1. monoclinic Ag2HgGeTe2Se2(100) surface in C2: HSE06, as a correction to r2SCAN+rVV10 surface ionization energy (HSE06) 5.11 eV, EA (HSE06, most stable surface) 4.46 eV
2. orthorhombic Rb2K4Mg3Si3Te6Se6(100) surface in Cmm2: HSE06, as a correction to r2SCAN+rVV10 surface ionization energy (HSE06) 3.42 eV, EA (HSE06, most stable surface) 0.84 eV
3. tetragonal BaTaO2N(201) surface in P4/mmm: HSE06, as a correction to r2SCAN+rVV10 surface ionization energy (HSE06) 4.58 eV, EA (HSE06, most stable surface) 3.04 eV
4. triclinic Sc4Cr5Re2O28(01-2) surface in P1: HSE06, as a correction to r2SCAN+rVV10 (remark: from the mean of two faces 0.3 eV apart; the crystal distorts in a learned potential) surface ionization energy (HSE06) 9.47 eV, EA (HSE06, most stable surface) 5.82 eV